Q: What does r²SCAN give for the magnesium interstitial (Mg$_{\mathrm{i}}$) in Zr$_4$N$_5$ (No. 12) (remark: with one Zr atom pushed out of its site, with the framework broken)?
A: The binding energy of a single interstitial Mg atom is 0.97 eV.